According to r2SCAN+rVV10 with HSE06 band edges, interstitial S in Cu2MoS4 in P-42m (in the growth that favours it most) has a formation energy with Fermi level at valence band top (charge -1) of 3.43 eV.
According to PBEsol, TiVMo2O6 in R3 (+2.4% biaxial strain in the (0001) plane) (remark: doubtful: it relaxed to a cell whose proportions differ from the given one's by over 8%) has a lowest optical phonon at the zone centre (negative if imaginary) of -55.13 cm⁻¹.
According to r2SCAN+D4, orthorhombic C8O4Te2 in Pnnm, no. 58 (remark: doubtful) has a static permittivity of 6.2.
According to r2SCAN, monoclinic AgAuSe4 in P2/c, no. 13 has an energy above hull of 5 meV/atom, a cohesive energy of 2.83 eV/atom, a density of 7.17 g/cm³ and a formation energy with spin-orbit coupling of -0.104 eV/atom.
At the HSE06 level, orthorhombic LiSr4CuO4(CO3)2 in Amm2, no. 38 shows a calculated band gap of 2.73 eV.
According to r2SCAN, trigonal BaScPt2Ga2 in P-3m1, no. 164 has an electrons per atom (filled shells, Ga 4s) of 1.4, a band centre from the Fermi level (filled shells, Ga 4s) of -6.47 eV, an electrons per atom (filled shells, Ga 4p) of 2.5 and a band centre from the Fermi level (filled shells, Ga 4p) of -2.75 eV.
At the r2SCAN + SOC level, rhombohedral CdGa4P4S in R3m, no. 160 shows a undoped Seebeck coefficient with scattering by density of states (900 K) of -153 μV/K.
At the r2SCAN+rVV10 level, a film of Bi2S3 (100) on HgCdTe2 (100) [zincblende (110)] shows a work of separation of 0.23 J/m², a shortest distance across of 2.69 Å and an interface dipole of -0.04 eV.
According to HSE06, monoclinic TiP2O7 (titanium(IV) pyrophosphate) in C2/c, no. 15 has a calculated band gap of 4.59 eV.
At the r2SCAN level, tetragonal Ta3Ni4Sn4 in I-42m, no. 121 shows a volume of 18.9 Å³/atom.
At the r2SCAN level, cubic Rb2LiYI6 in Fm-3m, no. 225 shows a volume of 42.5 Å³/atom.
According to HSE06, K16GeSi7Se8S16 in Cm has a calculated band gap of 3.33 eV.